crystal; space group; case; theory; remark; result
V6CuAl5; #71; -; r2SCAN meta-GGA; -; density of states at the Fermi level 0.27 per eV per atom
BaCaO2; #62; (0 0 1) surface plane, O termination above Ca; r2SCAN meta-GGA; -; outward relaxation of surface O atoms relative to the slab center -0.45 angstrom
CaSe2O5; #15; -; OFR2; -; hole effective mass m_h* harmonically averaged over directions 3.018 m₀
KLi2LaBi2; #164; -; DFT (PBEsol); -; "C13 12.93 GPa; C33 26.21 GPa; C44 17.01 GPa; polycrystalline Poisson's ratio ν (Hill average) 0.166; aggregate compressional wave velocity V_P 2.925 km/s; polycrystalline shear wave velocity 1.852 km/s"
YWN2; #62; -; r2SCAN meta-GGA; -; "volumetric mass density 10.43 g/cc; energy above the convex hull of competing phases -2 meV/atom; E_coh 6.67 eV/atom; density of states at the Fermi level 0.06 per eV per atom"
Sr2InTaO6; #87; Li(Sr), under the most favorable growth conditions for the defect; r2SCAN with HSE06 band edges; The perfect crystal gains by a distortion that a defect or a carrier set off in another calculation, so it is probably unstable at 0 K, and these numbers are for the undistorted form; defect formation energy at mid-gap 0.36 eV
Ni4InSn2Sb; #25; -; DFT (PBEsol); -; mean atomic volume 16 Å³/atom
MnFe(BO3)2; #2; -; r2SCAN+U; -; "site-resolved magnetic moment (Mn) -3.37 μ_B; site-resolved magnetic moment (Fe) 4.01 μ_B"
cubic Y2O3; Ia-3; Ge on Y's site next to Si on Y's site; HSE06 hybrid DFT; the host may rearrange around Ge_Y–Si_Y(+4); E_b (Fermi level at the host's own trapped hole's level, positive if bound) 0.51 eV
AuCuGa2O4; P-6m2; at 4 GPa; HSE06 hybrid DFT; -; minimum optical phonon frequency ω_min at the Γ point (imaginary modes negative) 47.65 cm⁻¹
MoZn2; #194; (21-30) surface plane; DFT (PBEsol); -; E_vac − E_F 4.3 eV
Fe8Ge; #139; -; r2SCAN meta-GGA; -; site-resolved magnetic moment (Ge) -0.10 μ_B
MAX-phase V2GeC; -; -; vdW-DF3-opt2; without LO-TO splitting; top zone-centre optical mode 683 cm⁻¹
Zr5Ru4Cu; #123; (1 1 0) surface plane, film 6.8 angstroms in thickness; r2SCAN meta-GGA; -; DOS within ~0.2 eV of E_F 0.758 states/eV per atom
Cd(10-10)/1L-BiOCl junction; -; -; r2SCAN+rVV10 with HSE06 band edges; this method failed a lab check: a barrier's change between two contacts, against spectra; Φ_Bp 3.80 eV
TaSe4; #124; -; r2SCAN meta-GGA; "has imaginary modes; without LO-TO splitting"; top zone-centre optical mode 223 cm⁻¹
amorphous SbSe (atomic ratio Sb:Se = 42:58); -; -; r2SCAN+rVV10; a learned potential made the glass; "gravimetric density 5.234 g/cc; Young's modulus 19.650 GPa; average coordination number Z 2.576; average bond length 2.655 angstrom; formation energy relative to the pure elements -0.179 eV/atom"
Ni3TiSb2(PO4)6; R3; -; r2SCAN+U; -; "energy separation between the spin-up and spin-down valence band maxima 0.03 eV; width of the fully spin-polarized energy window above the CBM 0.04 eV"
V6MoGe; #65; -; r2SCAN meta-GGA; -; "ħω_p 3.73 eV; root mean square (RMS) electron velocity on the Fermi surface 2.85 ×10⁵ m/s; ρλ 11.0 ×10⁻¹⁶ Ω m²; smallest principal plasma frequency 2.63 eV; ħω_p (max) 4.42 eV; ρλ product along the best axis 7.66 ×10⁻¹⁶ Ω m²"
Ba7EuIr2O12; #155; -; r2SCAN meta-GGA; -; "mean Ba Bader volume 23.5 Å^3; mean Eu Bader volume 16.9 Å^3; mean Ir Bader volume 12.6 Å^3; mean O Bader volume 13.9 Å^3"
InAlSe2; #140; -; HSE06 hybrid DFT; -; computed direct band gap 0.32 eV
Zr3TiTa16N24; P312; -; r2SCAN meta-GGA; -; "shear elastic modulus 197 GPa; Young's modulus 483 GPa"
La2O2Te; #139; N(Te); r2SCAN with HSE06 band edges; -; "zero-phonon line energy E_ZPL for capture of a hole by the defect with charge -1 1.57 eV; E_rel (h⁺ capture at q = -1) 0.81 eV; average vibrational quantum for hole capture by a center of charge -1 26 meV; lower-bound estimate of the Huang–Rhys parameter S for hole trapping in charge state -1 31.5; classical energy barrier for hole capture by multiphonon emission at charge -1 0.17 eV; emission maximum assuming radiative hole capture by a center of charge -1 0.75 eV"
Ge3Si2; #166; -; r2SCAN meta-GGA; -; minimum optical phonon frequency ω_min at the Γ point (imaginary modes negative) 55.80 cm⁻¹
V4NiGa; Cmmm; -; r2SCAN meta-GGA; -; "interband imaginary permittivity ε″ at 3 eV 21; interband imaginary permittivity ε″ at 5 eV 11"
Nb2CrMn3; #166; -; r2SCAN with spin–orbit coupling; -; net spin magnetization 0.64 T
Ba2Ti6O11N2; #8; holes in the valence band; r2SCAN with spin–orbit coupling; -; "maximum S²σ/τ at room temperature 14 ×10¹⁰ W/(m K² s); maximum S²σ/τ at 600 K 18 ×10¹⁰ W/(m K² s); maximum S²σ/τ at 900 K 20 ×10¹⁰ W/(m K² s)"
LaNi2Si; #59; -; PET-OMat-S (machine-learned potential); -; minimum optical phonon frequency ω_min at the Γ point (imaginary modes negative) 71.13 cm⁻¹
Cs2ZrSe3; #63; -; r2SCAN+rVV10; -; "rms displacement u_rms of Cs along [100] at T = 298 K 0.195 angstrom; rms displacement of Cs along the b axis at 298 K 0.172 angstrom; rms displacement of Cs along c at 298 K 0.194 angstrom; rms displacement u_rms of Zr along [100] at T = 298 K 0.148 angstrom; rms displacement of Zr along the b axis at 298 K 0.111 angstrom; rms displacement of Zr along c at 298 K 0.101 angstrom"
Ti5FeSb2; #140; -; r2SCAN meta-GGA; the magnetic order is undecided; magnetic moment 0.3 μB per atom
LiBeP; #187; -; DFT (PBEsol); -; minimum optical phonon frequency ω_min at the Γ point (imaginary modes negative) 216.9 cm⁻¹
C10H20CuN2O6; #14; -; r2SCAN+rVV10; -; "mean N Bader volume 12.4 Å^3; mean H Bader volume 5.9 Å^3; mean Cu Bader volume 9.9 Å^3; mean C Bader volume 7.2 Å^3; mean O Bader volume 16.0 Å^3"